Calculated properties

stannite-type Cu2ZnSiSe4 was studied in SevenNet-0 (machine-learned potential), where its cell volume V (Z = 2) equals 349.1 Å³ and its volume per atom equals 21.82 Å³.
Within PBE, Ru in Fm-3m is found to have a unit cell volume (4 atoms) of 55.90 Å³ and a volume per atom of 13.97 Å³.